Simulation summary

- trigonal AlSiCN [P3m1, no. 156]: PET-OMAD-S (machine-learned potential) lowest Γ-point phonon frequency excluding acoustic modes (imaginary reported as negative) 234.3 cm^-1, direction-averaged CLTE at 300 K 2.725 ppm/K, CTE perpendicular to c at 300 K 2.104 ppm/K, linear thermal expansion coefficient parallel to the c axis at 300 K 3.969 ppm/K, mode-averaged Grüneisen parameter at T = 300 K 0.697, molar heat capacity at constant pressure and 300 K 58.76 J/(mol K)
- PaHSe [P-6m2]: r²SCAN energy above the convex hull 0.0 meV atom⁻¹, cohesive energy per atom 4.89 eV/atom, DOS at the Fermi level 0.24 per eV per atom, bare linear specific-heat coefficient γb 1.71 mJ/(mol K²), calculated density 9.71 g/cc, formation energy with SOC -1.137 eV/atom
- orthorhombic AlHo₂Si₂ [Immm, no. 71]: r²SCAN energy above the convex hull 0.0 meV atom⁻¹, DOS at the Fermi level 0.44 per eV per atom, bare linear specific-heat coefficient γb 5.25 mJ/(mol K²), calculated density 6.90 g/cc
- YFe2Si2 [I4/mmm]: r²SCAN lowest Γ-point phonon frequency excluding acoustic modes (imaginary reported as negative) 155.7 cm^-1, direction-averaged CLTE at 300 K 7.677 ppm/K, mode-averaged Grüneisen parameter at T = 300 K 1.384, molar heat capacity at constant pressure and 300 K 110.70 J/(mol K), standard entropy at 298.15 K 118.55 J/(mol K)
- Pd9PtAl2 [P4/mmm]: r²SCAN energy above the convex hull 43 meV atom⁻¹, cohesive energy per atom 4.57 eV/atom, DOS at the Fermi level 0.81 per eV per atom, bare linear specific-heat coefficient γb 22.9 mJ/(mol K²), calculated density 11.4 g/cc, formation energy with SOC -0.426 eV/atom
- monoclinic Bi₆ZnBa₂ [C2/m, no. 12]: r2SCAN+rVV10 energy above the convex hull 85 meV atom⁻¹, cohesive energy per atom 2.84 eV/atom, DOS at the Fermi level 0.47 per eV per atom, bare linear specific-heat coefficient γb 10.08 mJ/(mol K²), calculated density 9.05 g/cc, formation energy with SOC -0.478 eV/atom
- cubic Al₁₆Ru₇Zr₆ [Fm3̄m, no. 225]: PBEsol, quasi-harmonic to first order, at constant pressure, with the electrons' part, if any isobaric heat capacity Cp at 300 K (PBEsol) 673 J/(mol K)
- tetragonal Ga₅PdMg [P4/mmm, no. 123]: r²SCAN energy above the convex hull 69 meV atom⁻¹, cohesive energy per atom 3.06 eV/atom, DOS at the Fermi level 0.31 per eV per atom, bare linear specific-heat coefficient γb 5.18 mJ/(mol K²), calculated density 6.48 g/cc
- Sb₃₉Te₆₁ glass (at.%): r2SCAN+rVV10 (remark: a learned potential made the glass) vibrational entropy at 300 K 6.12 k_B per atom, zero-point vibrational energy 16.6 meV atom⁻¹
- tetragonal Rh₂BaP₂ [I4/mmm, no. 139]: r²SCAN phonon entropy Sph(50 K) 18.5 J/(mol K), phonon entropy Sph(100 K) 54.5 J/(mol K), phonon entropy Sph(200 K) 115.5 J/(mol K), phonon entropy Sph(298 K) 159.0 J/(mol K), phonon entropy Sph(600 K) 242.0 J/(mol K), phonon entropy Sph(1000 K) 305.0 J/(mol K)
- orthorhombic GaBNP [Pmc2₁, no. 26]: GGA-PBEsol lowest Γ-point phonon frequency excluding acoustic modes (imaginary reported as negative) 120.2 cm^-1, direction-averaged CLTE at 300 K 4.494 ppm/K, mode-averaged Grüneisen parameter at T = 300 K 0.926, molar heat capacity at constant pressure and 300 K 68.16 J/(mol K), standard entropy at 298.15 K 58.56 J/(mol K)
- hexagonal Sn₃Zr₅B [P6₃/mcm, no. 193]: r²SCAN CV at 50 K 60.3 J/(mol K), CV at 100 K 137.7 J/(mol K), CV at 200 K 189.9 J/(mol K), CV at 298 K 206.1 J/(mol K), CV at 600 K 219.6 J/(mol K), CV at 1000 K 222.3 J/(mol K)
- SiOS [I41/a]: r2SCAN, quasi-harmonic to first order, at constant pressure, with the electrons' part, if any heat capacity at constant pressure at 300 K (r2SCAN) 53.1 J/(mol K)
- rhombohedral VS₂ [R3̄m, no. 166]: PBEsol+DMFT (remark: not the ground state) linear specific heat coefficient γ 8.064 mJ/(mol K²)
- (100) tetragonal NiPt₂ surface [I4/mmm, no. 139], thickness t = 6.8 Å: PBEsol+DMFT linear specific heat coefficient γ 20.907 mJ/(mol K²)
- cubic SnY₃C [Pm3̄m, no. 221]: r²SCAN energy above the convex hull 0.0 meV atom⁻¹, cohesive energy per atom 5.43 eV/atom, DOS at the Fermi level 0.44 per eV per atom, bare linear specific-heat coefficient γb 5.15 mJ/(mol K²), calculated density 5.66 g/cc, formation energy with SOC -0.780 eV/atom
- monoclinic AlInBP₃ [Cm, no. 8]: r²SCAN lowest Γ-point phonon frequency excluding acoustic modes (imaginary reported as negative) 99.41 cm^-1, direction-averaged CLTE at 300 K 4.485 ppm/K, mode-averaged Grüneisen parameter at T = 300 K 0.722, molar heat capacity at constant pressure and 300 K 120.00 J/(mol K), standard entropy at 298.15 K 127.20 J/(mol K)
- MgTi2Ni3 [P4/mmm]: r²SCAN energy above the convex hull 37 meV atom⁻¹, cohesive energy per atom 4.50 eV/atom, DOS at the Fermi level 0.81 per eV per atom, bare linear specific-heat coefficient γb 11.40 mJ/(mol K²), calculated density 5.92 g/cc
- HfZrTiIn [Pmmm]: PBEsol+DMFT linear specific heat coefficient γ 9.604 mJ/(mol K²)
- cubic Ru₄YSb₁₂ [Im3̄, no. 204]: r²SCAN energy above the convex hull 38 meV atom⁻¹, cohesive energy per atom 3.85 eV/atom, DOS at the Fermi level 0.56 per eV per atom, bare linear specific-heat coefficient γb 22.4 mJ/(mol K²), calculated density 8.01 g/cc, formation energy with SOC -0.327 eV/atom
- tetragonal Al₂Ru₃Ti [P4/mmm, no. 123]: r²SCAN energy above the convex hull 18 meV atom⁻¹, cohesive energy per atom 5.91 eV/atom, DOS at the Fermi level 0.69 per eV per atom, bare linear specific-heat coefficient γb 9.72 mJ/(mol K²), calculated density 8.20 g/cc
- cubic Sn₂Co [Fm3̄m, no. 225]: GGA-PBEsol direction-averaged CLTE at 300 K 13.07 ppm/K, mode-averaged Grüneisen parameter at T = 300 K 1.998, molar heat capacity at constant pressure and 300 K 74.67 J/(mol K), standard entropy at 298.15 K 111.63 J/(mol K)
- (100) monoclinic AlZnNi₄ surface [C2/m, no. 12], thickness t = 7.6 Å: PBEsol+DMFT linear specific heat coefficient γ 27.570 mJ/(mol K²)
- tetragonal Fe₃YSr₂O₈ [P4/mmm, no. 123]: r2SCAN+U CV at 50 K 45 J/(mol K), CV at 100 K 129 J/(mol K), CV at 200 K 234 J/(mol K), CV at 298 K 283 J/(mol K), CV at 600 K 329 J/(mol K), CV at 1000 K 342 J/(mol K)